Calculated properties

| Compound | Symmetry | System | Theory | Remark | Result |
|---|---|---|---|---|---|
| K2Co(SO4)2·6H2O | P21/c | - | r2SCAN+U | - | net moment 0.10 μB per atom |
| Y-Rh-Cu-Zn compound Y$_4$RhCu$_2$Zn | R$\bar{3}$m | - | r²SCAN | - | plasma frequency 4.41 eV; rms Fermi velocity 5.04 ×10⁵ m/s; resistivity times mean free path 13.3 ×10⁻¹⁶ Ω m²; lowest plasma frequency 4.15 eV; highest plasma frequency 4.53 eV; resistivity times mean free path along best axis 12.6 ×10⁻¹⁶ Ω m² |
| Zr5Fe4Zn | P4/mmm | - | r²SCAN | With all its spins parallel, the crystal lies 12 meV per spin above this order in r2SCAN, which is far less than in the model. So its spins don't follow the model, and none of these values can be relied on | Neel temperature 524 K; mean field temperature 721 K; Curie Weiss temperature 555 K |
| La-Zn-Al compound LaZnAl | Pnma | - | r²SCAN | - | volume 23.0 Å³ per atom |
| zinc molybdenum oxide ZnMo$_2$O$_7$ | P2$_1$ | cobalt-for-zinc substitution | DD-RSH-CAM | further charges may be stable | transition level above valence band (+3/+1) 0.76 eV; transition level below conduction band (+3/+1) 6.30 eV; transition level above valence band (+1/0) 2.97 eV; transition level below conduction band (+1/0) 4.09 eV; transition level above valence band (0/-1) 6.47 eV; transition level below conduction band (0/-1) 0.59 eV |
| Y4MgAg2Zn | R-3m | (0001) surface, ending in half a plane of Mg over Y | r²SCAN | - | work function 3.14 eV |
| niobium vanadium boride NbVB$_4$ | Immm | - | r²SCAN | - | net moment 0.00 μB per atom |
| 2H delafossite CuAlO$_2$ | - | oxygen self-interstitial | r2SCAN with HSE06 band edges | further charges may be stable | unpaired electrons (charge 0) 2; unpaired electrons (charge -1) 1; unpaired electrons (charge -2) 0.00 |